Within DFT-HSE06, V₂Ni₂ZnO₈ [Cmce] is found to have an average distance from Ni to its 6 nearest neighbors of 2.069 Å.